At the r2SCAN level, Na3Mn2InS6 [P-1] shows a largest local spin moment inside an integration sphere of 3.69 μ_B.
According to HSE06+SOC, electrons as charge carriers in Bi3 S3 Se1 [P2_1/m] has a (PF/τ)_max (300 K) of 0.078 ×10¹⁰ W/(m K² s), a (PF/τ)_max (600 K) of 0.49 ×10¹⁰ W/(m K² s) and a (PF/τ)_max (900 K) of 2.0 ×10¹⁰ W/(m K² s).